[r²SCAN] InGaAlP3 (P3m1, #156): volume of the conventional unit cell = 132.5 Å³, number of formula units Z = 1, volume per atom = 22.08 Å³
[r²SCAN] Ac2MgHfS6 (P2_1/c, #14): volume of the conventional unit cell = 475.2 Å³, number of atoms in the cell = 20
[mBEEF] Zr2NiIr3 (R-3m): volume of the conventional unit cell (hexagonal axes) = 279.4 Å³, number of atoms in the cell = 18
[GGA-PBE] Cs4EuMgTe4 (I222, #23): volume of the conventional unit cell (20 atoms) = 995.8 Å³
[TM] Co2FeZn (P4/mmm, #123): volume of the conventional unit cell (Z = 1) = 44.85 Å³
[GGA-PBE] ZrTiSi4 (F222): volume of the conventional unit cell = 372.0 Å³, number of formula units Z = 4
[r²SCAN] TiAlCl6 (R-3, #148): volume of the conventional unit cell (hexagonal axes) = 514.0 Å³, number of formula units Z = 3
[r²SCAN] K2CuP4O12 (Cc, #9): volume of the conventional unit cell (76 atoms) = 1040 Å³
[PET-OMAD-S (machine-learned potential)] In4AsSb3 (P-4m2, #115): volume of the conventional unit cell = 263.5 Å³, number of atoms in the cell = 8
[optB88-vdW] NaCl-type ZnSe: volume of the conventional unit cell (Z = 4) = 157.7 Å³
[PET-OMAD-S (machine-learned potential)] Sn2STe (R-3m, #166): volume of the conventional unit cell (hexagonal axes, 24 atoms) = 648.9 Å³
[GGA-PBEsol] BaPbGe2O6 (P4/mmm): volume of the conventional unit cell (10 atoms) = 116.9 Å³, volume per atom = 11.69 Å³
[r²SCAN] Zr6C3O2 (C2/m): volume of the conventional unit cell = 303.2 Å³, number of formula units Z = 2
[GFN1-xTB (tight binding)] InGaN2 (R3m): volume of the conventional unit cell (hexagonal axes, 12 atoms) = 179.3 Å³
[r²SCAN] Zr2Ta2B15 (P-6m2): volume of the conventional unit cell = 165.1 Å³, number of formula units Z = 1
[EAM (force field)] CoPd2Pt (Cm, #8): volume of the conventional unit cell = 110.7 Å³, number of formula units Z = 2